Simulation summary

[DFT-r2SCAN] Ba2PbAl (space group R3m, rhombohedral): unit cell volume (hexagonal axes, 12 atoms) = 542.7 Å³
[DFT-PBEsol] Sr2Rh3Sb4 (space group Fmmm): unit cell volume = 821.1 Å³, number of formula units Z = 4
[DFT-r2SCAN] Ti29N30 (space group P4/m, tetragonal): unit cell volume (59 atoms) = 565.2 Å³, volume per atom = 9.580 Å³
[DFT-HSE06] Nb2In (space group I4/mmm): unit cell volume (6 atoms) = 115.4 Å³